Simulation summary

When AlIrO6Y (space group P-31c, trigonal) is calculated with r2SCAN, the F_vib including zero-point energy at 50 K is 74 meV/atom, the F_vib including zero-point energy at 100 K is 73 meV/atom, the F_vib including zero-point energy at 200 K is 65 meV/atom, the F_vib including zero-point energy at 298 K is 51 meV/atom, the F_vib including zero-point energy at 600 K is -26 meV/atom and the F_vib including zero-point energy at 1000 K is -183 meV/atom. We ran r2SCAN+U+rVV10 on Cr2F12Zn (space group P-1, triclinic) and found that its F_vib including zero-point energy at 50 K is 60 meV/atom, its F_vib including zero-point energy at 100 K is 58 meV/atom, its F_vib including zero-point energy at 200 K is 46 meV/atom, its F_vib including zero-point energy at 298 K is 26 meV/atom, its F_vib including zero-point energy at 600 K is -73 meV/atom and its F_vib including zero-point energy at 1000 K is -259 meV/atom. When O4TaV (space group P21/c, monoclinic) is calculated with r2SCAN+U, the F_vib including zero-point energy at 50 K is 70 meV/atom, the F_vib including zero-point energy at 100 K is 68 meV/atom, the F_vib including zero-point energy at 200 K is 61 meV/atom, the F_vib including zero-point energy at 298 K is 46 meV/atom, the F_vib including zero-point energy at 600 K is -36 meV/atom and the F_vib including zero-point energy at 1000 K is -198 meV/atom. When AuK2Sb (space group Cmcm, orthorhombic) is calculated with r2SCAN+rVV10, the F_vib including zero-point energy at 50 K is 15 meV/atom, the F_vib including zero-point energy at 100 K is 6 meV/atom, the F_vib including zero-point energy at 200 K is -28 meV/atom, the F_vib including zero-point energy at 298 K is -73 meV/atom, the F_vib including zero-point energy at 600 K is -257 meV/atom and the F_vib including zero-point energy at 1000 K is -560 meV/atom. When GaH2Rb (space group Pnma, orthorhombic) is calculated with r2SCAN, the F_vib including zero-point energy at 50 K is 95 meV/atom, the F_vib including zero-point energy at 100 K is 90 meV/atom, the F_vib including zero-point energy at 200 K is 75 meV/atom, the F_vib including zero-point energy at 298 K is 52 meV/atom, the F_vib including zero-point energy at 600 K is -50 meV/atom and the F_vib including zero-point energy at 1000 K is -234 meV/atom. We ran r2SCAN+rVV10 on LiBC2O4F2·2H2O (space group P21/c, monoclinic) and found that its F_vib including zero-point energy at 50 K is 158 meV/atom, its F_vib including zero-point energy at 100 K is 157 meV/atom, its F_vib including zero-point energy at 200 K is 149 meV/atom, its F_vib including zero-point energy at 298 K is 136 meV/atom, its F_vib including zero-point energy at 600 K is 71 meV/atom and its F_vib including zero-point energy at 1000 K is -60 meV/atom. We ran r2SCAN on Cu2CdGeS4 (space group I-42m) and found that its F_vib including zero-point energy at 50 K is 36 meV/atom, its F_vib including zero-point energy at 100 K is 32 meV/atom, its F_vib including zero-point energy at 200 K is 14 meV/atom, its F_vib including zero-point energy at 298 K is -14 meV/atom, its F_vib including zero-point energy at 600 K is -143 meV/atom and its F_vib including zero-point energy at 1000 K is -373 meV/atom. When Y2Mn2O7 (space group Fd-3m) is calculated with r2SCAN+U, the F_vib including zero-point energy at 50 K is 71 meV/atom, the F_vib including zero-point energy at 100 K is 70 meV/atom, the F_vib including zero-point energy at 200 K is 63 meV/atom, the F_vib including zero-point energy at 298 K is 49 meV/atom, the F_vib including zero-point energy at 600 K is -28 meV/atom and the F_vib including zero-point energy at 1000 K is -186 meV/atom.